We ran HSE06 on N on O's site next to a vacancy of O in Si2N2O (Cmc21) (remark: at or just beyond a band edge in HSE06) and found that its transition level ε(2-/3-) measured from the VBM is 6.64 eV and its transition level ε(2-/3-) measured down from the CBM is -0.04 eV.
We ran r²SCAN on tetragonal gold neptunium nitride (AuNpN) (P4/nmm, no. 129) and found that its PDOS(E_F) of gold 5d orbitals per eV per atom of Au is 0.027, its PDOS(E_F) of neptunium 6d orbitals per eV per atom of Np is 0.13, its PDOS(E_F) of neptunium 5f orbitals per eV per atom of Np is 0.99 and its PDOS(E_F) of nitrogen 2p orbitals per eV per atom of N is 0.044.
When the junction between Hg₀.₂₅Mg₀.₇₅S₀.₇₅Se₀.₂₅ and GaAs on a (110) GaAs substrate is calculated with HSE06+SOC (remark: this method failed a lab check: barrier for electrons), the electron barrier from Hg₀.₂₅Mg₀.₇₅S₀.₇₅Se₀.₂₅ into GaAs is 0.298 eV.
We ran r2SCAN+rVV10 on orthorhombic strontium indium tin selenide (Sr₂InSnSe₅) (Cmc2₁, no. 36) and found that its volume per atom is 27.5 Å3/atom.
When the (11-20) surface of SrNiH6 (R-3m) (7.0 Å film) is calculated with HSEsol+SOC, the valence band maximum below the vacuum level is 6.01 eV.
We ran r²SCAN on a (101) slab of tetragonal barium palladium antimonide (BaPd₂Sb₂) (P4/nmm, no. 129) and found that its surface energy is 0.72 J m-2.
We ran r2SCAN+U+rVV10 on monoclinic cesium rubidium nickel chloride (CsRbNiCl₄) (P2₁/m, no. 11) and found that its heat of formation is -1.72 eV per atom.
We ran r²SCAN on orthorhombic Sr-Zn-In compound Sr₃Zn₂In₃ (Cmcm, no. 63) (remark: metallic, and in good metals electrons carry most of the heat) and found that its B/G ratio is 1.73, its v_l is 3.53 km s⁻¹, its transverse speed of sound is 2.01 km s⁻¹, its Debye-averaged speed of sound is 2.24 km s⁻¹, its θ_Debye is 217 K and its κ_ph,min is 0.45 W/m-K.
When rhombohedral strontium nickel silicide (SrNi₁₂Si₆) (R3̄m, no. 166) is calculated with r²SCAN, the CIE L* is 76, the CIELAB a* is -1, the CIELAB b* is 11 and the chroma (C*_ab) is 11.
When V6Mn2Al (C2/m) is calculated with r²SCAN, the V–Mn nearest-neighbor distance is 2.53 Å, the nearest-neighbour spacing d(V–V) is 2.54 Å and the Mn–Al nearest-neighbor distance is 2.63 Å.
We ran r²SCAN on hexagonal Y-Mn-Sn compound Y₆MnSn₂ (P6̄2m, no. 189) and found that its magnetic moment at the Mn site is 4.00 μ_B and its magnetic moment at the Sn site is 0.05 μ_B.
When hexagonal sodium iridium sulfide (NaIrS₂) (P6₃/mmc, no. 194) is calculated with PBEsol on HSE06 bands+SOC, the directionally averaged electron mobility at 300 K is 126.5 cm²/(V s), the electron mobility perpendicular to the c axis at 300 K is 148.2 cm²/(V s), the μ_e,∥c (300 K) is 83.21 cm²/(V s), the hole mobility μ_h at 300 K (averaged over directions) is 15.88 cm²/(V s), the mobility of holes parallel to the basal plane at T = 300 K is 17.93 cm²/(V s) and the hole mobility along the c axis at 300 K is 11.77 cm²/(V s).
We ran r2SCAN+rVV10 on hexagonal LaSeF (101̄0)/cubic ZnAl₂O₄ (100) and found that its minimum atom–atom distance between film and substrate is 1.83 Å.
We ran HSE06 on monoclinic Ag₂Te₂Se (C2/m, no. 12) (-3% (001) biaxial strain) and found that its mean density of states in a window of roughly ±0.2 eV centred on E_F is 0.346 states/eV per atom.
When MnPa2SeS4 (C2/m) is calculated with r²SCAN, the PDOS(E_F) of manganese 3d orbitals per eV per atom of Mn is 0.062, the PDOS(E_F) of protactinium 6d orbitals per eV per atom of Pa is 0.064, the PDOS(E_F) of protactinium 5f orbitals per eV per atom of Pa is 0.25, the PDOS(E_F) of selenium 4p orbitals per eV per atom of Se is 0.004 and the PDOS(E_F) of sulfur 3p orbitals per eV per atom of S is 0.008.
We ran HSE06 fit to orders on orthorhombic GeMoO₄ (P2₁2₁2, no. 18) (transition: Néel) and found that its Curie–Weiss temperature Θ_CW from a spin-model fit to HSE06 energies of magnetic orders is -492 K.
We ran PET-OMAD-S (machine-learned potential) on tetragonal cesium calcium arsenide (CsCaAs) (P4/nmm, no. 129) and found that its lowest ω_opt(Γ) (< 0 if imaginary) is 43.95 1/cm.
When Hf4O (Fdd2) is calculated with r²SCAN, the interband part of Im ε(ω) at a photon energy of 0.5 eV is 29, the interband part of Im ε(ω) at a photon energy of 0.75 eV is 34, the interband part of Im ε(ω) at a photon energy of 1 eV is 32, the interband part of Im ε(ω) at a photon energy of 1.25 eV is 27, the interband part of Im ε(ω) at a photon energy of 1.5 eV is 22 and the interband part of Im ε(ω) at a photon energy of 2 eV is 22.
We ran r2SCAN+rVV10 on tetragonal NdSbTe (P4/nmm, no. 129) and found that its Nd 5d electron count per atom (filled states) is 2.1, its Sb 5s electron count per atom (filled states) is 1.7, its band center ε_5s − E_F of occupied Sb states is -9.09 eV, its Sb 5p electron count per atom (filled states) is 3.3, its band center ε_5p − E_F of occupied Sb states is -2.65 eV and its Te 5s electron count per atom (filled states) is 1.7.
When Pt3In2Si (Cmcm) is calculated with r²SCAN, the CIE L* is 79, the CIELAB a* is -2, the CIELAB b* is 4 and the chroma (C*_ab) is 5.
We ran r²SCAN on La3Ru2Sn3 (C2/m) and found that its CIE L* is 77, its CIELAB a* is 0.00, its CIELAB b* is 3 and its chroma (C*_ab) is 3.
We ran r²SCAN on hexagonal Ba-La-Au compound BaLa₂Au₆ (P6/mmm, no. 191) and found that its shear modulus μ is 15.2 GPa, its elastic modulus (E) is 42.5 GPa, its Poisson's ratio is 0.40, its theoretical density is 11.6 g/cc, its bulk modulus of elasticity is 65.6 GPa and its universal anisotropy factor A_U is 1.6.
When La2Ni3GaSi4 (P-4m2) is calculated with r²SCAN, the absorption cross section per unit volume of a small sphere in water from 400 to 700 nm is 15 μm²/μm³ and the absorption cross section per unit volume of a small sphere in water from 700 to 1350 nm is 6.8 μm²/μm³.
We ran r2SCAN+U on rhombohedral lanthanum zinc iron oxide (La₂ZnFeO₆) (R3̄, no. 148) and found that its magnetic moment at the Zn site is -0.05 μ_B and its magnetic moment at the Fe site is 3.60 μ_B.